Al4PdYGe2 (R-3m) by r²SCAN -> V_zz(Y) 0.94 ×10²¹ V/m², electric field gradient asymmetry η at the yttrium nucleus 0.00, V_zz(Pd) -1.23 ×10²¹ V/m², electric field gradient asymmetry η at the palladium nucleus 0.00, unsigned quadrupole coupling constant (QCC) of Pd 19.7 MHz, highest nuclear quadrupole resonance frequency of palladium 5.90 MHz
Co2Rb3Br8 (R-3m) by r2SCAN+U+rVV10 -> V_zz(Co) 0.34 ×10²¹ V/m², electric field gradient asymmetry η at the cobalt nucleus 0.00, unsigned quadrupole coupling constant (QCC) of Co 3.50 MHz, highest nuclear quadrupole resonance frequency of cobalt 0.749 MHz